First-principles data

[r2SCAN meta-GGA] Ca2TiNbO6 (P21/c): a-axis plasma frequency = 3.14 eV, unscreened plasma frequency along b = 3.11 eV, plasma frequency ωp along c = 3.32 eV